Simulation summary

Compound & Space group & Case & Functional & Remark & Result \\
\hline
SrSn(PO$_{4}$)$_{2}$ & C2/c & Sn self-interstitial & r²SCAN with HSE06 band edges & further charges may be stable & (4+/2+) thermodynamic transition level above the valence band edge 0.86 eV; (4+/2+) thermodynamic transition level below the conduction band edge 4.97 eV; (2+/0) thermodynamic transition level above the valence band edge 3.69 eV; (2+/0) thermodynamic transition level below the conduction band edge 2.14 eV \\
Ca$_{2}$Al$_{3}$ & Fdd2 & - & DFT-r2SCAN & - & imaginary part of the interband dielectric function at 3 eV 9.5; imaginary part of the interband dielectric function at 5 eV 4.5 \\
KPO$_{3}$NH$_{3}$ & P2$_{1}$/c & - & r²SCAN shifted to the HSE06 gap & - & b-axis refractive index at 589 nm 1.50; n(589 nm) nearly ⊥ ab 1.54; index of refraction at 589 nm along a principal axis tilted 4° from a 1.54 \\
BaGe & I4$_{1}$/amd & - & DFT-r2SCAN & - & reflectivity (450 nm) 47 %; reflectivity (550 nm) 39 %; reflectivity (633 nm) 42 %; reflectivity (650 nm) 43 % \\
Ti3TaC2As2 & P3m1 & - & DFT-r2SCAN & - & resistivity–mean free path product along the worst axis 20.4 ×10⁻¹⁶ Ω m² \\
ordered Hf$_{2}$Ga$_{0.5}$Al$_{0.5}$ & P4/mcc & - & DFT-r2SCAN & - & calculated electronic band gap 0.00 eV \\
Na$_{3}$Mn$_{2}$SbO$_{6}$ & C2/m & - & GW (G₀W₀@r²SCAN) & - & calculated smallest direct gap 3.14 eV; calculated E$_{gap}$ with SO coupling 3.14 eV; renormalisation factor Z at the valence-band maximum 0.74; Z factor at the conduction band edge 0.83 \\
V$_{6}$WAl & Pm$\bar{3}$ & - & DFT-r2SCAN & - & unscreened plasma frequency 2.70 eV; √⟨v_F²⟩ 2.01 ×10⁵ m/s; electrical resistivity times electron MFP 14.5 ×10⁻¹⁶ Ω m² \\